Simulation summary

At the r2SCAN level, Al5C3N in P63mc shows an elastic compliance sum S11 + S12 at 0 K of 2.26 1/TPa, a 0 K compliance matrix element S13 of -0.35 1/TPa and a 0 K compliance matrix element S33 of 2.71 1/TPa.
According to r2SCAN, yttrium orthoaluminate perovskite has a 0 K compliance matrix element S11 of 4.14 1/TPa, a 0 K compliance matrix element S22 of 3.81 1/TPa, a 0 K compliance matrix element S33 of 3.31 1/TPa, a 0 K compliance matrix element S12 of -1.25 1/TPa, a 0 K compliance matrix element S13 of -0.90 1/TPa and a 0 K compliance matrix element S23 of -1.01 1/TPa.
According to r2SCAN, C40 tantalum disilicide in P6422 has an elastic compliance sum S11 + S12 at 0 K of 2.41 1/TPa, a 0 K compliance matrix element S13 of -0.47 1/TPa and a 0 K compliance matrix element S33 of 2.27 1/TPa.